DFT results

Crystal, Space group, Case, Functional, Remark, Static permittivity
ordered Mg0.5Hg0.5S, Pna21, -, r²SCAN, -, 11.2
Na3Ag2AuC6, C2/m, -, r²SCAN, -, 6.2
MgHgO2, R-3m, -, GGA-PBEsol, -, 8.8
Ta2VO6, C2/m, -, r2SCAN+U and HSE06, -, 13.3
KHS, P21/m, "(001) plane strained biaxially by +2.4%, remaining dimensions unchanged", r²SCAN, -, 6.4
CuAgHgI4, I-4, -, GGA-PBEsol, doubtful, 9.5
Na2TlPS4, I-42m, -, GGA-PBEsol, -, 21.0
CdGa4As4S, R3m, -, r²SCAN, -, 12.9
ZnCrRhO4, Imma, -, r2SCAN+U and HSE06, -, 9.3
BaAs, P-62m, -, r2SCAN and r2SCAN+rVV10, -, 12.9
YBiCu2O2Se2, P4mm, -, r²SCAN, -, 39.9
β-CsCoO2, -, -, r2SCAN+U and HSE06, has imaginary modes, 10.3
Ba3TiSn2O9, P-3m1, -, r²SCAN, -, 28.9
BaSi7P10, P1, -, r²SCAN, -, 13.7
MgGa2HfO6, R3, "+2.4% uniaxial strain along [11-20], other dimensions held", r²SCAN, -, 16.5
Lu2HfO5, Cmcm, -, GGA-PBEsol, -, 11.6
Sc2CuAgSe4, Cm, at 6 GPa, GGA-PBEsol, doubtful, 20.6
Zr4Rh4BiSb3, P-43m, -, r²SCAN, doubtful, 22.3
Ca2SeF2, P-3m1, -, r²SCAN, -, 9.2
Y2CoCrO6, P21/c, -, r2SCAN+U and HSE06, -, 15.0
NaRb2TlF6, R-3, "(0001) plane strained biaxially by -2.25%, remaining dimensions unchanged", r²SCAN, -, 7.9
ZrMo2O8, C2/c, -2.25% uniaxial strain along [001], r²SCAN, -, 13.0
YIrSeS2, Pnma, -, HSE06+D3, -, 16.5
Ga2Al3P3As2, Imm2, at 3 GPa, GGA-PBEsol, -, 11.6
Sn3SbO4F3, R3, -, r²SCAN, -, 17.6
ZnNiO2, R-3m, -, r2SCAN+U and HSE06, -, 16.8
Ca3TeSe2, P-3m1, -, r2SCAN and r2SCAN+rVV10, -, 11.1
Sr2PdPtO6, P312, -, GGA-PBEsol, -, 10.3
MgSe2O5, Pbcn, -, r²SCAN, -, 8.7
CaC2O4, Pmna, -, r²SCAN, -, 4.3
Th3P4-type Th3Sb4, -, -, r2SCAN and r2SCAN+rVV10, -, 36.0
Zn2InCr3S8, R-3m, -, "r2SCAN, with HSE06's ε∞", -, 10.9